First-principles data

compound & symmetry & theory & result \\
\hline
Nb$_2$Rh$_2$Pd & C2/m & DFT-r2SCAN & energy above hull 77 meV/atom; cohesive energy 5.97 eV/atom; states at Fermi level 0.81 per eV per atom; unenhanced Sommerfeld coefficient 9.50 mJ/(mol K²); density 10.64 g/cm³ \\
Y$_3$Sb$_2$As & P-3m1 & r2SCAN+rVV10 & energy above hull 19 meV/atom; cohesive energy 5.14 eV/atom; states at Fermi level 0.11 per eV per atom; unenhanced Sommerfeld coefficient 1.62 mJ/(mol K²); density 5.84 g/cm³; formation energy with spin-orbit coupling -1.530 eV/atom \\
Nb4CrRu3 & P4/mmm & DFT-r2SCAN & energy above hull 71 meV/atom; cohesive energy 6.20 eV/atom; states at Fermi level 0.81 per eV per atom; unenhanced Sommerfeld coefficient 15.28 mJ/(mol K²); density 9.74 g/cm³ \\
Li$_6$CdTl$_5$ & Immm & DFT-r2SCAN & energy above hull 3 meV/atom; cohesive energy 2.00 eV/atom; states at Fermi level 0.31 per eV per atom; unenhanced Sommerfeld coefficient 8.8 mJ/(mol K²); density 8.15 g/cm³; formation energy with spin-orbit coupling -0.282 eV/atom \\
Eu$_2$Ni$_2$Al$_3$ & C2/m & DFT-r2SCAN & energy above hull 41 meV/atom; cohesive energy 3.96 eV/atom; states at Fermi level 0.74 per eV per atom; unenhanced Sommerfeld coefficient 12.25 mJ/(mol K²); density 6.15 g/cm³ \\
Ca$_2$Pd$_3$Al$_5$ & Ibam & DFT-r2SCAN & energy above hull 63 meV/atom; cohesive energy 4.15 eV/atom; states at Fermi level 0.41 per eV per atom; unenhanced Sommerfeld coefficient 9.7 mJ/(mol K²); density 4.71 g/cm³ \\
Fe$_2$Ni$_3$Rh & Cmmm & DFT-r2SCAN & energy above hull 48 meV/atom; cohesive energy 4.91 eV/atom; states at Fermi level 0.62 per eV per atom; unenhanced Sommerfeld coefficient 8.76 mJ/(mol K²); density 9.26 g/cm³ \\
Pt2InBi2 & P21/m & DFT-r2SCAN & energy above hull 69 meV/atom; cohesive energy 4.01 eV/atom; states at Fermi level 0.36 per eV per atom; unenhanced Sommerfeld coefficient 4.25 mJ/(mol K²); density 12.22 g/cm³; formation energy with spin-orbit coupling -0.283 eV/atom \\
Rh$_2$InSn$_2$ & Pmmn & DFT-r2SCAN & energy above hull 44 meV/atom; cohesive energy 4.39 eV/atom; states at Fermi level 0.42 per eV per atom; unenhanced Sommerfeld coefficient 5.00 mJ/(mol K²); density 9.55 g/cm³; formation energy with spin-orbit coupling -0.426 eV/atom \\
YSc2As & Cmcm & DFT-r2SCAN & energy above hull 53 meV/atom; cohesive energy 4.62 eV/atom; states at Fermi level 0.76 per eV per atom; unenhanced Sommerfeld coefficient 7.20 mJ/(mol K²); density 4.50 g/cm³ \\
HfCuAl$_5$ & P4/mmm & DFT-r2SCAN & energy above hull 90 meV/atom; cohesive energy 4.28 eV/atom; states at Fermi level 0.45 per eV per atom; unenhanced Sommerfeld coefficient 7.35 mJ/(mol K²); density 5.45 g/cm³; formation energy with spin-orbit coupling -0.250 eV/atom \\
Y$_2$Au$_3$Ge & Pmm2 & DFT-r2SCAN & energy above hull 55 meV/atom; cohesive energy 4.60 eV/atom; states at Fermi level 0.39 per eV per atom; unenhanced Sommerfeld coefficient 5.58 mJ/(mol K²); density 10.98 g/cm³; formation energy with spin-orbit coupling -0.892 eV/atom \\
Sr2Pd2In3 & C2/m & DFT-r2SCAN & energy above hull 33 meV/atom; cohesive energy 3.39 eV/atom; states at Fermi level 0.45 per eV per atom; unenhanced Sommerfeld coefficient 7.42 mJ/(mol K²); density 6.88 g/cm³ \\
NbMo$_2$Se$_2$S$_4$ & R3m & r2SCAN+rVV10 & energy above hull 53 meV/atom; cohesive energy 5.00 eV/atom; states at Fermi level 0.04 per eV per atom; unenhanced Sommerfeld coefficient 0.90 mJ/(mol K²); density 5.44 g/cm³ \\
Nb$_4$Mo & I4/m & DFT-r2SCAN & energy above hull 5 meV/atom; cohesive energy 6.33 eV/atom; states at Fermi level 1.13 per eV per atom; unenhanced Sommerfeld coefficient 13.35 mJ/(mol K²); density 8.89 g/cm³ \\
Ag$_3$I$_2$Br$_2$ & P-1 & r2SCAN+rVV10 & energy above hull 10 meV/atom; cohesive energy 2.51 eV/atom; states at Fermi level 0.37 per eV per atom; unenhanced Sommerfeld coefficient 6.02 mJ/(mol K²); density 6.30 g/cm³; formation energy with spin-orbit coupling -0.311 eV/atom \\